Computed values

crystal, method, unit cell volume (16 atoms) [Å³]
chalcopyrite GaCuSe2, HSE06, 354.6